First-principles data

- Mg4Pt2SnGe in P-6m2: OFR2 cell volume 146.5 Å³, number of formula units Z 1, volume per atom 18.32 Å³
- Ba2Y2O5 in C2/m: GGA-PBEsol conventional cell volume (18 atoms) 307.0 Å³
- Zr2Ti2CrN5 in I4/mmm: GGA-PBEsol cell volume 206.9 Å³, number of formula units Z 2
- α-Li2Te2O5: r2SCAN+rVV10 unit-cell volume (36 atoms) 486.4 Å³